Computed values

r²SCAN gives intermetallic BaLa2Ni (R3m) a formation enthalpy of -0.08 eV atom⁻¹.
r²SCAN gives intermetallic PdNiAuIn2 (P3m1) a formation enthalpy of -0.31 eV atom⁻¹.
r²SCAN gives Mo2SbS2 (P2_1/m) a formation enthalpy of -0.61 eV atom⁻¹.
r²SCAN predicts that AlGa2BSb4 (P-42m) has a formation enthalpy of 0.00 eV atom⁻¹.
r²SCAN gives TaBiCaSrO6 (P2_1) a formation enthalpy of -2.80 eV atom⁻¹.
HSE gives intermetallic Ru4CoIr7 (C2) (remark: doubtful: it includes the strain energy of another functional's geometry) a formation enthalpy of 0.07 eV atom⁻¹.
r²SCAN gives NaHf2Cl6 (P-31m) a formation enthalpy of -1.75 eV atom⁻¹.
r2SCAN+U gives bismuth iron protactinium oxide (BiFe2PaO8) (I-4m2) a formation enthalpy of -2.02 eV atom⁻¹.
r²SCAN gives tantalum iron germanide (Ta2Fe3Ge) (P6_3/mmc) a formation enthalpy of -0.24 eV atom⁻¹.
MS1 gives vanadium arsenide (VAs) (I4_1md) a formation enthalpy of -0.52 eV atom⁻¹.
r2SCAN+rVV10 predicts that sodium rhenium oxide (NaReO4) (I4_1/a) has a formation enthalpy of -2.00 eV atom⁻¹. In the lab, it shows a formation enthalpy of -249.4 kcal/mol, or -1.803 eV/atom (298 K).
r²SCAN predicts that TlHg2AgSe2S2 (Cm) has a formation enthalpy of -0.22 eV atom⁻¹.
r²SCAN gives calcium lead molybdenum oxide (CaPbMo2O8) (P-3m1) a formation enthalpy of -2.28 eV atom⁻¹.
r²SCAN gives Cr2Mn4GeSiC2 (Amm2) a formation enthalpy of -0.11 eV atom⁻¹.
r2SCAN+rVV10 gives calcium yttrium bismuth telluride (CaYBiTe2) (P4/nmm) a formation enthalpy of -1.44 eV atom⁻¹.
r²SCAN gives zirconium gallium bismuth nitride (Zr3GaBiN2) (P2_1/m) a formation enthalpy of -1.18 eV atom⁻¹.